Calculated properties

NaInSe<sub>2</sub> in R-3m by DFT-HSE06 => calculated smallest valence-to-conduction band separation at the same k-point 2.14 eV, calculated fundamental gap including spin–orbit effects 1.83 eV, density ρ 5.08 g cm⁻³, energy relative to the most stable decomposition products 24 meV atom⁻¹
FeO<sub>2</sub> in C2/m by r²SCAN+U => calculated smallest valence-to-conduction band separation at the same k-point 2.08 eV
B2 CsAu by DFT (LDA) => calculated smallest valence-to-conduction band separation at the same k-point 1.11 eV
C<sub>16</sub>H<sub>2</sub>Br<sub>2</sub>F<sub>10</sub>N<sub>4</sub> in P-1 by r²SCAN+rVV10 => calculated smallest valence-to-conduction band separation at the same k-point 2.13 eV
SrCoF<sub>6</sub> in C2/m by DFT-HSE06 => calculated smallest valence-to-conduction band separation at the same k-point 3.66 eV
Sm2GeO5 in P21/c by DFT-HSE06 (remark: 4f levels left out) => calculated smallest valence-to-conduction band separation at the same k-point 5.66 eV
AcSiSe<sub>3</sub> in P2<sub>1</sub>/c by DFT-HSE06 => calculated smallest valence-to-conduction band separation at the same k-point 3.44 eV, calculated fundamental gap including spin–orbit effects 3.23 eV
Na<sub>2</sub>Mg<sub>2</sub>SbP in P4mm by DFT-r2SCAN => calculated smallest valence-to-conduction band separation at the same k-point 1.37 eV, calculated fundamental gap including spin–orbit effects 1.22 eV
YBiGeO5 in Pbca by DFT-HSE06 => calculated smallest valence-to-conduction band separation at the same k-point 4.90 eV, calculated fundamental gap including spin–orbit effects 4.52 eV, calculated min. direct gap (incl. SOC) 4.57 eV
Na3VSe4 in P-43m by DFT-HSE06 => calculated smallest valence-to-conduction band separation at the same k-point 2.75 eV, calculated fundamental gap including spin–orbit effects 2.57 eV
Rb<sub>2</sub>NaAuF<sub>6</sub> in I4/m by DFT-HSE06 => calculated smallest valence-to-conduction band separation at the same k-point 3.47 eV, calculated fundamental gap including spin–orbit effects 3.49 eV, calculated min. direct gap (incl. SOC) 3.52 eV
Y<sub>6</sub>WO<sub>12</sub> in R-3 by DFT-HSE06 => calculated smallest valence-to-conduction band separation at the same k-point 4.77 eV, density ρ 5.92 g cm⁻³, energy relative to the most stable decomposition products -14 meV atom⁻¹; vs lab value: Y6WO12 (Fm-3m): density = 6000 kg/m³, or 6 g/cm³
K<sub>2</sub>Tl(HF<sub>2</sub>)F<sub>4</sub> in P-1 by DFT-HSE06 => calculated smallest valence-to-conduction band separation at the same k-point 5.12 eV, calculated fundamental gap including spin–orbit effects 4.84 eV, calculated min. direct gap (incl. SOC) 5.11 eV
ZrPtPb in F-43m by DFT-HSE06 => calculated smallest valence-to-conduction band separation at the same k-point 2.04 eV, calculated fundamental gap including spin–orbit effects 0.97 eV, calculated min. direct gap (incl. SOC) 1.97 eV
HfNbO4 in I41md by GW (G₀W₀@HSE06) => calculated smallest valence-to-conduction band separation at the same k-point 2.11 eV, calculated fundamental gap including spin–orbit effects 2.07 eV, quasiparticle residue at the top of the valence band 0.79, renormalisation factor Z at the conduction-band minimum 0.80
CuCdCl<sub>4</sub> in C2/c by r²SCAN+rVV10 => calculated smallest valence-to-conduction band separation at the same k-point 1.23 eV